Computed values

| Compound | Symmetry | Method | Formation energy per atom [eV/atom] |
|---|---|---|---|
| FeCoSi4 | I422 | DFT-PBEsol | -0.44 |